AgGaTe2 (R3m), (11-20) surface, 6.7 Å film; rMS-RPBEl; valence band maximum below the vacuum level: 5.0 eV
Cu$_2$SiSeTe$_2$(100) surface (Cmc2$_1$), 12.2 Å film; WC; valence band maximum below the vacuum level: 4.5 eV